{"compound": "Hf-Ti-Sn compound Hf3Ti2Sn", "space_group": "No. 65", "method": "r²SCAN", "hafnium 5d density of states at the Fermi energy per eV per hafnium atom": 0.53, "titanium 3d density of states at the Fermi energy per eV per titanium atom": 0.58, "tin 5s density of states at the Fermi energy per eV per tin atom": 0.013, "tin 5p density of states at the Fermi energy per eV per tin atom": 0.11}
{"compound": "cesium lead cobalt bromide (CsPbCo2Br8)", "space_group": "No. 148", "method": "r2SCAN+U+rVV10", "lead 6s density of states at the Fermi energy per eV per lead atom": 0.77, "lead 6p density of states at the Fermi energy per eV per lead atom": 0.006, "cobalt 3d density of states at the Fermi energy per eV per cobalt atom": 0.37, "bromine 4p density of states at the Fermi energy per eV per bromine atom": 0.68}
{"compound": "Ag9Zn2Sn", "space_group": "P4/mmm", "method": "r²SCAN", "silver 4d density of states at the Fermi energy per eV per silver atom": 0.037, "zinc 3d density of states at the Fermi energy per eV per zinc atom": 0.004, "tin 5s density of states at the Fermi energy per eV per tin atom": 0.060, "tin 5p density of states at the Fermi energy per eV per tin atom": 0.61}
{"compound": "manganese protactinium oxide (Mn2PaO6)", "space_group": "No. 139", "method": "r2SCAN+U", "manganese 3d density of states at the Fermi energy per eV per manganese atom": 0.20, "protactinium 6d density of states at the Fermi energy per eV per protactinium atom": 0.006, "protactinium 5f density of states at the Fermi energy per eV per protactinium atom": 0.009, "oxygen 2p density of states at the Fermi energy per eV per oxygen atom": 0.14}
{"compound": "Ta4InSiC2", "space_group": "P-6m2", "method": "r²SCAN", "tantalum 5d density of states at the Fermi energy per eV per tantalum atom": 0.51, "indium 5s density of states at the Fermi energy per eV per indium atom": 0.017, "indium 5p density of states at the Fermi energy per eV per indium atom": 0.10, "silicon 3p density of states at the Fermi energy per eV per silicon atom": 0.31, "carbon 2p density of states at the Fermi energy per eV per carbon atom": 0.069}
{"compound": "RhPdPtSb", "space_group": "P4/nmm", "method": "r²SCAN", "rhodium 4d density of states at the Fermi energy per eV per rhodium atom": 0.50, "palladium 4d density of states at the Fermi energy per eV per palladium atom": 0.31, "platinum 5d density of states at the Fermi energy per eV per platinum atom": 0.28, "antimony 5s density of states at the Fermi energy per eV per antimony atom": 0.035, "antimony 5p density of states at the Fermi energy per eV per antimony atom": 0.19}
{"compound": "Ag7In2Ga2", "space_group": "C2/m", "method": "r²SCAN", "silver 4d density of states at the Fermi energy per eV per silver atom": 0.046, "indium 5s density of states at the Fermi energy per eV per indium atom": 0.082, "indium 5p density of states at the Fermi energy per eV per indium atom": 0.47, "gallium 4s density of states at the Fermi energy per eV per gallium atom": 0.088, "gallium 4p density of states at the Fermi energy per eV per gallium atom": 0.36}
{"compound": "ordered Ni3Ge0.2Si0.8", "space_group": "No. 123", "method": "r²SCAN", "nickel 3d density of states at the Fermi energy per eV per nickel atom": 0.61, "germanium 4s density of states at the Fermi energy per eV per germanium atom": 0.00, "germanium 4p density of states at the Fermi energy per eV per germanium atom": 0.061, "silicon 3p density of states at the Fermi energy per eV per silicon atom": 0.054}
{"compound": "strontium calcium silicide (Sr4CaSi3)", "space_group": "No. 140", "method": "r²SCAN", "strontium 4d density of states at the Fermi energy per eV per strontium atom": 0.098, "calcium 3d density of states at the Fermi energy per eV per calcium atom": 0.11, "silicon 3p density of states at the Fermi energy per eV per silicon atom": 0.22}
{"compound": "rubidium palladium neptunium selenide (Rb2Pd2NpSe4)", "space_group": "No. 12", "method": "r2SCAN+rVV10", "palladium 4d density of states at the Fermi energy per eV per palladium atom": 0.73, "neptunium 6d density of states at the Fermi energy per eV per neptunium atom": 0.060, "neptunium 5f density of states at the Fermi energy per eV per neptunium atom": 0.40, "selenium 4p density of states at the Fermi energy per eV per selenium atom": 0.39}
{"compound": "Y-In compound YIn4", "space_group": "No. 74", "method": "r²SCAN", "yttrium 4d density of states at the Fermi energy per eV per yttrium atom": 0.46, "indium 5s density of states at the Fermi energy per eV per indium atom": 0.091, "indium 5p density of states at the Fermi energy per eV per indium atom": 0.21}
{"compound": "Pd7SnP2Te2", "space_group": "I4/mmm", "method": "r²SCAN", "palladium 4d density of states at the Fermi energy per eV per palladium atom": 0.21, "tin 5s density of states at the Fermi energy per eV per tin atom": 0.012, "tin 5p density of states at the Fermi energy per eV per tin atom": 0.38, "phosphorus 3p density of states at the Fermi energy per eV per phosphorus atom": 0.33, "tellurium 5s density of states at the Fermi energy per eV per tellurium atom": 0.015, "tellurium 5p density of states at the Fermi energy per eV per tellurium atom": 0.44}
{"compound": "Sr-Co-Al compound SrCo4Al8", "space_group": "No. 139", "method": "r²SCAN", "strontium 4d density of states at the Fermi energy per eV per strontium atom": 0.32, "cobalt 3d density of states at the Fermi energy per eV per cobalt atom": 0.78, "aluminum 3p density of states at the Fermi energy per eV per aluminum atom": 0.19}
{"compound": "ordered Hf0.25Zr0.75V2", "space_group": "No. 160", "method": "r²SCAN", "hafnium 5d density of states at the Fermi energy per eV per hafnium atom": 1.43, "zirconium 4d density of states at the Fermi energy per eV per zirconium atom": 1.34, "vanadium 3d density of states at the Fermi energy per eV per vanadium atom": 1.16}
{"compound": "Ni-Pt compound Ni2Pt", "space_group": "No. 2", "method": "r²SCAN", "nickel 3d density of states at the Fermi energy per eV per nickel atom": 1.33, "platinum 5d density of states at the Fermi energy per eV per platinum atom": 0.59}
{"compound": "C1 Te2 V2", "space_group": "No. 166", "method": "r2SCAN+rVV10", "vanadium 3d density of states at the Fermi energy per eV per vanadium atom": 0.79, "carbon 2p density of states at the Fermi energy per eV per carbon atom": 0.036, "tellurium 5s density of states at the Fermi energy per eV per tellurium atom": 0.007, "tellurium 5p density of states at the Fermi energy per eV per tellurium atom": 0.21}
{"compound": "Cu3 Ge1 Se4", "space_group": "No. 121", "method": "r²SCAN", "copper 3d density of states at the Fermi energy per eV per copper atom": 0.56, "germanium 4s density of states at the Fermi energy per eV per germanium atom": 0.012, "germanium 4p density of states at the Fermi energy per eV per germanium atom": 0.047, "selenium 4p density of states at the Fermi energy per eV per selenium atom": 0.57}
{"compound": "Ba-La-In compound BaLa5In6", "space_group": "No. 10", "method": "r²SCAN", "barium 5d density of states at the Fermi energy per eV per barium atom": 0.59, "lanthanum 5d density of states at the Fermi energy per eV per lanthanum atom": 0.96, "lanthanum 4f density of states at the Fermi energy per eV per lanthanum atom": 0.082, "indium 5s density of states at the Fermi energy per eV per indium atom": 0.035, "indium 5p density of states at the Fermi energy per eV per indium atom": 0.35}
{"compound": "Hf5BN4", "space_group": "I4/m", "method": "r²SCAN", "hafnium 5d density of states at the Fermi energy per eV per hafnium atom": 0.34, "boron 2p density of states at the Fermi energy per eV per boron atom": 0.14, "nitrogen 2p density of states at the Fermi energy per eV per nitrogen atom": 0.089}
{"compound": "Sr-Cu-Al compound Sr3Cu4Al4", "space_group": "No. 217", "method": "r²SCAN", "strontium 4d density of states at the Fermi energy per eV per strontium atom": 1.57, "copper 3d density of states at the Fermi energy per eV per copper atom": 0.14, "aluminum 3p density of states at the Fermi energy per eV per aluminum atom": 0.93}
{"compound": "cesium bismuth copper telluride (CsBiCuTe3)", "space_group": "No. 11", "method": "r2SCAN+rVV10", "bismuth 6s density of states at the Fermi energy per eV per bismuth atom": 0.097, "bismuth 6p density of states at the Fermi energy per eV per bismuth atom": 0.060, "copper 3d density of states at the Fermi energy per eV per copper atom": 0.45, "tellurium 5s density of states at the Fermi energy per eV per tellurium atom": 0.006, "tellurium 5p density of states at the Fermi energy per eV per tellurium atom": 0.71}
{"compound": "Ag-Zn compound Ag8Zn", "space_group": "No. 139", "method": "r²SCAN", "silver 4d density of states at the Fermi energy per eV per silver atom": 0.036, "zinc 3d density of states at the Fermi energy per eV per zinc atom": 0.004}
{"compound": "Cu-Au compound Cu5Au2", "space_group": "No. 12", "method": "r²SCAN", "copper 3d density of states at the Fermi energy per eV per copper atom": 0.099, "gold 5d density of states at the Fermi energy per eV per gold atom": 0.077}
{"compound": "La-Sc-Al compound La3ScAl8", "space_group": "No. 156", "method": "r²SCAN", "lanthanum 5d density of states at the Fermi energy per eV per lanthanum atom": 0.86, "lanthanum 4f density of states at the Fermi energy per eV per lanthanum atom": 0.10, "scandium 3d density of states at the Fermi energy per eV per scandium atom": 1.30, "aluminum 3p density of states at the Fermi energy per eV per aluminum atom": 0.33}